Simulation summary

Formula	Symmetry	Functional	Result
titanium zirconium oxide Ti3ZrO8	Amm2	DFT-PBE	volume of the conventional unit cell 303.6 Å³; number of formula units Z 2
Zr-Ir-Ga compound Zr3IrGa5	P-62m	DFT-PBEsol	unit-cell volume 152.9 Å³; number of formula units Z 1
beryllium mercury zinc sulfide Be2HgZnS4	Cm	DFT (r2SCAN)	unit cell volume 293.1 Å³; number of formula units Z 2; volume per atom 18.32 Å³
ilmenite-type MgGeO3	R-3	DFT (r2SCAN)	unit cell volume (hexagonal axes) 290.9 Å³; number of atoms in the cell 30; volume per atom 9.696 Å³
Ti-Ni compound TiNi8	I4/mmm	DFT-PBEsol	cell volume V (18 atoms) 193.3 Å³
LuB3O6	Cc	DFT (r2SCAN)	volume of the conventional unit cell 430.4 Å³; number of formula units Z 4; volume per atom 10.76 Å³
neodymium thorium arsenide Nd2ThAs3	Immm	r2SCAN+rVV10	unit-cell volume 324.5 Å³; number of formula units Z 2
aluminum silicide Al3Si	P6_3/mmc	DFT (LDA)	cell volume 122.7 Å³; number of formula units Z 2
tungsten boride WB	P2_1/m	DFT-PBEsol	conventional cell volume 41.07 Å³; number of formula units Z 2
TiWCSi	R3m	PET-MAD-S 1.6 (machine-learned potential)	unit-cell volume (hexagonal axes, Z = 3) 154.6 Å³; volume per atom 12.88 Å³
RbCaH3	Pm-3m	hybrid DFT (HSE06)	unit-cell volume (Z = 1) 92.91 Å³; volume per atom 18.58 Å³
Rh2TiSn	Fm-3m	DFT-PBE	volume of the unit cell (16 atoms) 256.6 Å³